{"formula": "yttrium fluoride", "sg": "Pm-3m", "xc": "DFT-r2SCAN", "dimensionless Fröhlich coupling strength for electrons": 5.07, "e⁻ polaron binding energy [meV]": 270, "electron polaron effective mass [m_0]": 2.7, "hole polaron coupling constant (Froehlich alpha)": 15.5, "mean polar LO phonon energy [meV]": 49}
{"formula": "As2Te3O11", "sg": "P-1", "xc": "r2SCAN+rVV10 and r2SCAN", "dimensionless Fröhlich coupling strength for electrons": 3.23, "e⁻ polaron binding energy [meV]": 196, "electron polaron effective mass [m_0]": 2.6, "hole polaron coupling constant (Froehlich alpha)": 4.20, "E_bind of the hole polaron [meV]": 258, "hole-polaron mass m_pol [m_0]": 6.3}
{"formula": "pyrochlore praseodymium stannate", "xc": "DFT-r2SCAN", "dimensionless Fröhlich coupling strength for electrons": 1.60, "e⁻ polaron binding energy [meV]": 100, "electron polaron effective mass [m_0]": 0.46, "hole polaron coupling constant (Froehlich alpha)": 3.51, "E_bind of the hole polaron [meV]": 226, "hole-polaron mass m_pol [m_0]": 4.5}
{"formula": "BaEr2Si3O10", "sg": "P2_1/m", "xc": "DFT-r2SCAN", "dimensionless Fröhlich coupling strength for electrons": 2.56, "e⁻ polaron binding energy [meV]": 147, "electron polaron effective mass [m_0]": 0.77, "mean polar LO phonon energy [meV]": 55}
{"formula": "yttrium oxyfluoride", "sg": "Pnma", "xc": "DFT-r2SCAN", "dimensionless Fröhlich coupling strength for electrons": 2.59, "e⁻ polaron binding energy [meV]": 168, "electron polaron effective mass [m_0]": 0.94, "mean polar LO phonon energy [meV]": 63}
{"formula": "Ba5Ga6O14", "sg": "Cmc21", "xc": "DFT-r2SCAN", "dimensionless Fröhlich coupling strength for electrons": 2.06, "e⁻ polaron binding energy [meV]": 107, "electron polaron effective mass [m_0]": 0.57, "hole polaron coupling constant (Froehlich alpha)": 8.91, "mean polar LO phonon energy [meV]": 50}
{"formula": "MgTiRhGa", "sg": "F-43m", "xc": "DFT-r2SCAN", "dimensionless Fröhlich coupling strength for electrons": 0.563, "e⁻ polaron binding energy [meV]": 17, "electron polaron effective mass [m_0]": 1.8, "hole polaron coupling constant (Froehlich alpha)": 0.459, "E_bind of the hole polaron [meV]": 13, "hole-polaron mass m_pol [m_0]": 1.2}
{"formula": "BiMgO2F", "sg": "P4mm", "xc": "DFT-r2SCAN", "dimensionless Fröhlich coupling strength for electrons": 2.24, "e⁻ polaron binding energy [meV]": 111, "electron polaron effective mass [m_0]": 0.59, "hole polaron coupling constant (Froehlich alpha)": 5.80, "mean polar LO phonon energy [meV]": 48}
{"formula": "silver cyanide", "sg": "R3m", "xc": "r2SCAN+rVV10 and r2SCAN", "dimensionless Fröhlich coupling strength for electrons": 2.53, "e⁻ polaron binding energy [meV]": 55, "electron polaron effective mass [m_0]": 1.0, "hole polaron coupling constant (Froehlich alpha)": 3.57, "E_bind of the hole polaron [meV]": 78, "hole-polaron mass m_pol [m_0]": 2.9}
{"formula": "Zr2FePdBi2", "sg": "I-42d", "xc": "DFT-r2SCAN", "dimensionless Fröhlich coupling strength for electrons": 0.388, "e⁻ polaron binding energy [meV]": 11, "electron polaron effective mass [m_0]": 0.94, "mean polar LO phonon energy [meV]": 28}
{"formula": "Ca6N2Te3", "sg": "R-3c", "xc": "r2SCAN+rVV10 and r2SCAN", "dimensionless Fröhlich coupling strength for electrons": 1.82, "e⁻ polaron binding energy [meV]": 73, "electron polaron effective mass [m_0]": 1.4, "hole polaron coupling constant (Froehlich alpha)": 1.35, "E_bind of the hole polaron [meV]": 53, "hole-polaron mass m_pol [m_0]": 0.67}